Computed values

HSE06 predicts that Li6FeBr8 (space group I4/mmm) has a sizes of the largest moments within atomic spheres (Fe) of 3.65 μB. PBEsol predicts that AlBaCu2S4 (space group I-42m) has a density of states within about 0.2 eV of the Fermi level of 0.457 states/eV per atom, a shear modulus (Hill average) of 22.76 GPa, a Young's modulus (Hill average) of 61.37 GPa, an elastic constant C11 of 114.4 GPa, an elastic constant C12 of 77.68 GPa and an elastic constant C13 of 48.45 GPa. PBEsol gives CrTi5 (space group Cmmm) a volume of 15.6 Å³/atom. r2SCAN+U+rVV10 gives Rb2FeSnCl6 (space group Immm) a distance to the next valence band of its spin of 0.38 eV. r2SCAN+rVV10 predicts that SrGa4(101) (I4/mmm) with a Ta2AlC(0001) (P63/mmc) overlayer has a work of separation of 3.49 J/m², a shortest distance across of 2.68 Å and a contact potential of 0.557 eV. r2SCAN shifted to the HSE06 gap gives Br2CaO (space group Cm) a refractive index at long wavelengths of 1.92, an electronic permittivity of 3.70, a refractive index at 589 nm of 1.99, a birefringence at long wavelengths of 0.514, a birefringence at 589 nm of 0.599 and a Abbe number of 20. r2SCAN+rVV10 gives O5V2 (space group P21/c) an elastic constant (C46) of -4.6 GPa. r2SCAN gives a (100)-oriented surface of Lu2O4Sr (space group Pnma) (a half-occupied layer of Sr termination above O, from the bulk band edges) a surface electron affinity of -0.74 eV. r2SCAN+rVV10 predicts that ScTe4Ti2 (space group C2/m) has a resistivity times mean free path along worst axis of 447 ×10⁻¹⁶ Ω m². SOGGA gives Ag5S4Sb (space group C2/m) (ε_[100] = +2%, uniaxial) an energy relative to the unstrained cell of 1.713 meV/atom and a uniaxial stress, positive in tension of 1.425 GPa. r2SCAN gives ordered Mg0.75Hg0.25S (space group P-43m) (remark: signs depend on the cell's orientation) a Pockels coefficient (r41) of -3.18 pm/V. r2SCAN gives the (11-20) surface of BaIr2In9 (space group P6/mmm) (ending in 2 In over BaIr2In3) a work function of 3.76 eV. r2SCAN + spin-orbit coupling predicts that BiLu3O3 (space group C2/m) (remark: The undoped crystal's own electrons and holes change the coefficient by 10 μV/K or more up to 10¹⁸ per cm³ at 300 K, up to 10¹⁹ at 600 K and up to 10²⁰ at 900 K, and the second set's often at heavier doping and lower temperature too. Those values hang on the gap, and on giving electrons and holes the same relaxation time. r2SCAN usually makes a gap too narrow. HSE06 gives these bands a gap of 0.48 eV) has a undoped conductivity over relaxation time (third, 300 K) of 0.0045 ×10¹⁸ per Ω m s, a undoped conductivity over relaxation time (third, 600 K) of 0.12 ×10¹⁸ per Ω m s and a undoped conductivity over relaxation time (third, 900 K) of 0.34 ×10¹⁸ per Ω m s. r2SCAN + spin-orbit coupling predicts that electrons as charge carriers in BaBi2CaMg (space group Cmc21) (remark: The undoped crystal's own electrons and holes change the coefficient by 10 μV/K or more up to 10¹⁸ per cm³ at 300 K, up to 10¹⁹ at 600 K and up to 10²⁰ at 900 K, and the second set's often at heavier doping and lower temperature too. Those values hang on the gap, and on giving electrons and holes the same relaxation time. r2SCAN usually makes a gap too narrow. HSE06 gives these bands a gap of 0.11 eV) has a highest power factor over relaxation time (300 K) of 3.5 ×10¹⁰ W/(m K² s), a highest power factor over relaxation time (600 K) of 10 ×10¹⁰ W/(m K² s) and a highest power factor over relaxation time (900 K) of 21 ×10¹⁰ W/(m K² s). r2SCAN+rVV10 gives ZnSnP2(110) (I-42d) with a ZnSiAs2(110) (I-42d) overlayer a work of separation of 1.89 J/m², a shortest distance across of 2.27 Å and an interface dipole of 0.03 eV. SevenNet-0 (machine-learned potential) gives Ag2V (space group P6/mmm) (remark: not the ground state) a volume of 16.8 Å³/atom. HSE06 + spin-orbit coupling predicts that Cu2ScTe4Y (space group P2/m) has a undoped conductivity over relaxation time (best conducting, 300 K) of 0.00011 ×10¹⁸ per Ω m s, a undoped conductivity over relaxation time (best conducting, 600 K) of 0.034 ×10¹⁸ per Ω m s, a undoped conductivity over relaxation time (best conducting, 900 K) of 0.29 ×10¹⁸ per Ω m s, a undoped conductivity over relaxation time (second, 300 K) of 4.7e-05 ×10¹⁸ per Ω m s, a undoped conductivity over relaxation time (second, 600 K) of 0.017 ×10¹⁸ per Ω m s and a undoped conductivity over relaxation time (second, 900 K) of 0.17 ×10¹⁸ per Ω m s. r2SCAN+rVV10 predicts that HfNa2Se6Y2 (space group C2/m) has a mean electron effective mass of 0.59 m_e. r2SCAN+rVV10 gives AgBaPrSSe2 (space group Cmcm) an electron mass (along a) of 0.39 m_e, an electron mass (along b) of 0.77 m_e and an electron mass (along c) of 0.96 m_e. r2SCAN shifted to the HSE06 gap predicts that O4PdTe (space group C2/c) has a refractive index at long wavelengths of 2.16, an electronic permittivity of 4.65, a refractive index at 589 nm of 2.34, a birefringence at long wavelengths of 0.182, a birefringence at 589 nm of 0.249 and an onset of direct absorption at 1 per μm of 2.49 eV. r2SCAN predicts that YNi2Al (space group R-3m) has a states at the Fermi level of 0.61 per eV per atom. r2SCAN gives Mg3PuN4 (space group P2/c) a net magnetic moment of 0.00 μB/atom. r2SCAN predicts that Cl12NiSc7 (space group R-3) has a gap slope with pressure of -12.1 meV/GPa, a theoretical gap slope with log volume of 0.38 eV, a theoretical least direct gap slope with log volume of -0.75 eV, a log moment slope with log volume of 0.01 and a hydrostatic bulk modulus of 31.4 GPa. r2SCAN gives BiHfO6Zr (space group Cmm2) a shear modulus of 80.8 GPa, a Young's modulus of 212 GPa, a Poisson ratio of 0.31, a density of 7.84 g/cm³, a hydrostatic bulk modulus of 183 GPa and a universal anisotropy index of 2.2.